MgZnS10 (space group C2/m) by PBE+D3(BJ) → unit cell volume 534.3 Å³, number of formula units Z 2
In3Sn (space group I4/mmm) by PET-OMat-S (machine-learned potential) → cell volume (Z = 2) 221.2 Å³
Cu3SbSe3 (space group Pnma) by r2SCAN → conventional cell volume 580.4 Å³, number of atoms in the cell 28
Ca6Cu2Ga (space group Immm) by r2SCAN → unit cell volume 1037 Å³, number of formula units Z 4, volume per atom 28.81 Å³
Sr2Fe2BiSbN (space group Cm) by PBEsol → unit cell volume 302.0 Å³, number of formula units Z 2
WNi3 (space group Pm-3n) by PBEsol → conventional cell volume 93.48 Å³, number of formula units Z 2
M'-type YTaO4 by SevenNet-l3i5+D3(BJ) (machine-learned potential) → cell volume (12 atoms) 148.8 Å³, volume per atom 12.40 Å³
α′-Ag3In (space group Pm-3m) by MACE-MPA-0 (machine-learned potential) → unit cell volume 75.97 Å³, number of formula units Z 1, volume per atom 18.99 Å³